- NiSO$_4$ in Cmcm: harmonic phonons (r²SCAN, with PBEsol+U's Born charges) lowest optical phonon at Γ (negative if imaginary) by r2SCAN 164 cm⁻¹, highest phonon at Γ without the LO shift by r2SCAN 1259 cm⁻¹, lowest phonon among the waves that double the cell (negative if imaginary) by r2SCAN 100 cm⁻¹, most imaginary phonon (negative, or 0 if there is none) by r2SCAN 0 cm⁻¹, top of the phonon spectrum by r2SCAN 1268 cm⁻¹, mean phonon frequency by r2SCAN 507 cm⁻¹
- Al2Sn2O7 in Fd-3m: r²SCAN, harmonic lowest optical phonon at Γ (negative if imaginary) by r2SCAN 11 cm⁻¹, highest phonon at Γ without the LO shift by r2SCAN 778 cm⁻¹, lowest phonon among the waves that double the cell (negative if imaginary) by r2SCAN -164 cm⁻¹, most imaginary phonon (negative, or 0 if there is none) by r2SCAN -164 cm⁻¹, top of the phonon spectrum by r2SCAN 815 cm⁻¹
- LiCaP in P63/mmc: r²SCAN, harmonic lowest optical phonon at Γ (negative if imaginary) by r2SCAN 109 cm⁻¹, highest phonon at Γ without the LO shift by r2SCAN 465 cm⁻¹, lowest phonon among the waves that double the cell (negative if imaginary) by r2SCAN -63 cm⁻¹, most imaginary phonon (negative, or 0 if there is none) by r2SCAN -63 cm⁻¹, top of the phonon spectrum by r2SCAN 497 cm⁻¹
- PaOs$_2$ in C222$_1$: r²SCAN, harmonic lowest optical phonon at Γ (negative if imaginary) by r2SCAN 20 cm⁻¹, highest phonon at Γ without the LO shift by r2SCAN 224 cm⁻¹, lowest phonon among the waves that double the cell (negative if imaginary) by r2SCAN 12 cm⁻¹, most imaginary phonon (negative, or 0 if there is none) by r2SCAN 0 cm⁻¹, top of the phonon spectrum by r2SCAN 224 cm⁻¹, mean phonon frequency by r2SCAN 107 cm⁻¹
- KLiZn$_3$O$_4$ in Cm, element: K: r²SCAN, harmonic lowest optical phonon at Γ (negative if imaginary) by r2SCAN 102 cm⁻¹, highest phonon at Γ without the LO shift by r2SCAN 649 cm⁻¹, lowest phonon among the waves that double the cell (negative if imaginary) by r2SCAN 69 cm⁻¹, most imaginary phonon (negative, or 0 if there is none) by r2SCAN 0 cm⁻¹, top of the phonon spectrum by r2SCAN 683 cm⁻¹, mean phonon frequency by r2SCAN 303 cm⁻¹
- BiScSe$_3$ in Pnma: r²SCAN+rVV10, harmonic lowest optical phonon at Γ (negative if imaginary) by r2SCAN 25 cm⁻¹, highest phonon at Γ without the LO shift by r2SCAN 283 cm⁻¹, lowest phonon among the waves that double the cell (negative if imaginary) by r2SCAN 17 cm⁻¹, most imaginary phonon (negative, or 0 if there is none) by r2SCAN 0 cm⁻¹, top of the phonon spectrum by r2SCAN 288 cm⁻¹, mean phonon frequency by r2SCAN 137 cm⁻¹
- B2 IrGa: r²SCAN, harmonic lowest optical phonon at Γ (negative if imaginary) by r2SCAN 176 cm⁻¹, highest phonon at Γ without the LO shift by r2SCAN 176 cm⁻¹, lowest phonon among the waves that double the cell (negative if imaginary) by r2SCAN 80 cm⁻¹, most imaginary phonon (negative, or 0 if there is none) by r2SCAN 0 cm⁻¹, top of the phonon spectrum by r2SCAN 255 cm⁻¹, mean phonon frequency by r2SCAN 149 cm⁻¹
- Pb$_3$MnTe$_4$ in Pm$\bar{3}$m: r²SCAN+rVV10, harmonic lowest optical phonon at Γ (negative if imaginary) by r2SCAN -62 cm⁻¹, highest phonon at Γ without the LO shift by r2SCAN 97 cm⁻¹, lowest phonon among the waves that double the cell (negative if imaginary) by r2SCAN -64 cm⁻¹, most imaginary phonon (negative, or 0 if there is none) by r2SCAN -64 cm⁻¹, top of the phonon spectrum by r2SCAN 121 cm⁻¹